DFT results

Within r2SCAN, LiGaF4 [Cmmm] is found to have a unit-cell volume of 124.8 Å³ and a number of atoms in the cell of 12. AgAlO2 [R3m] was studied in PBEsol, where its unit-cell volume (hexagonal axes, 12 atoms) equals 147.8 Å³. CuAuGeSe3 [Iba2] was studied in r2SCAN+rVV10, where its unit-cell volume equals 1157 Å³ and its number of atoms in the cell equals 48. Within PET-OMat-S (machine-learned potential), Mg2FeGa3 [Cmcm] is found to have a unit-cell volume of 388.6 Å³ and a number of atoms in the cell of 24.